Computed values

When trigonal BaYb2Sb2 (barium ytterbium antimonide) (space group P-3m1) is calculated with r2SCAN+rVV10, the 5p orbital population per Ba atom (occupied states) is 6.0, the normalized first moment of the occupied Ba 5p projected density of states about EF is -14.43 eV, the 5d orbital population per Yb atom (occupied states) is 1.5, the 4f orbital population per Yb atom (occupied states) is 13.9 and the 5s orbital population per Sb atom (occupied states) is 1.5.
When monoclinic C15H12ClN3O5 (space group P2_1) is calculated with r2SCAN+rVV10, the density of states effective mass for electrons is 4.2 m0, the NC (300 K) is 2.2e+20 cm⁻³, the energy of the next conduction band above the lowest one is 0.00 eV, the hole effective mass mp* is 4.8 m0, the m*_DOS,h is 7.5 m0 and the hole effective density of states (Nv) at 300 K is 5.2e+20 cm⁻³.
When Ca2MnO3 (space group P-3m1) is calculated with r2SCAN, the ΔHf is -2.74 eV atom⁻¹.
We ran r2SCAN on tetragonal In2CuAsS2 (space group I-4m2) (remark: without scattering by electrons) and found that its r2SCAN-BTE κl ∥ a at 300 K is 6.76 W/(m K), its lattice thermal conductivity along the b axis at 300 K (BTE, r2SCAN) is 6.76 W/(m K), its lattice thermal conductivity along the c axis at 300 K (BTE, r2SCAN) is 4.95 W/(m K), its isotopically pure average lattice thermal conductivity at 300 K (r2SCAN, BTE) is 6.17 W/(m K) and its r2SCAN Boltzmann-transport lattice thermal conductivity κl along the best-conducting direction at 300 K is 6.76 W/(m K).
We ran HSE06 on tetragonal BaPb4O5 (barium lead oxide) (space group P4/n) and found that its static εr is 13.8.
We ran r2SCAN on Mg3Ni2Sn3 (space group Cmcm) and found that its electric field gradient Vzz at Ni is 1.21 ×10²¹ V/m², its asymmetry parameter of the electric field gradient at Ni is 0.02, its Ni quadrupolar coupling constant CQ (absolute value) is 4.75 MHz and its position of the highest-frequency peak in the nickel NQR spectrum is 2.38 MHz.
When the neutral V_Ge defect in hexagonal ScCuGe (scandium copper germanide) (space group P-62m) (1a site (0, 0, 0), Ge-rich conditions) is calculated with r2SCAN, the unrelaxed defect formation energy is 2.89 eV and the total magnetic moment change ΔM is 0.0 μ_B.
We ran r2SCAN+U on monoclinic Ca3Mn3As4O16 (space group P2_1/c) and found that its ΔHf is -2.20 eV atom⁻¹.
We ran r2SCAN on monoclinic KLaTi2O6 (potassium lanthanum titanium oxide) (space group C2/c) and found that its shortest Ti–O bond length is 1.76 angstrom, its shortest La–O bond length is 2.34 angstrom and its shortest K–O bond length is 2.81 angstrom.
We ran r2SCAN on orthorhombic intermetallic Pd6AgAu5 (space group Cmmm) and found that its Drude plasma energy ħΩ_p is 5.41 eV, its root-mean-square Fermi velocity is 5.52 ×10⁵ m/s, its interconnect figure of merit ρλ is 11.5 ×10⁻¹⁶ Ω m², its ħω_p,min is 5.17 eV, its max. plasma freq. is 5.66 eV and its best-axis ρλ is 11.2 ×10⁻¹⁶ Ω m².
When the Mg_Ba defect in orthorhombic BaMgO2 (barium magnesium oxide) (space group Cmcm) is calculated with r2SCAN with HSE06 band edges, the E_ZPL (electron capture, initial charge +1) is 3.98 eV, the lattice reorganization energy λ (e⁻ capture, initial q = +1) is 0.89 eV, the average vibrational quantum for electron capture by a centre of charge +1 is 48 meV, the lower bound on the Huang–Rhys factor S for electron capture in charge state +1 is 18.4, the classical barrier height Eb for radiationless electron capture at defect charge +1 is 2.69 eV and the PL band maximum ħω_max for radiative capture of a CBM electron in charge state +1 is 3.09 eV.
When monoclinic MnCO3 (space group P2/c) is calculated with r2SCAN+U, the elastic shear modulus is 35 GPa and the E-modulus is 94 GPa.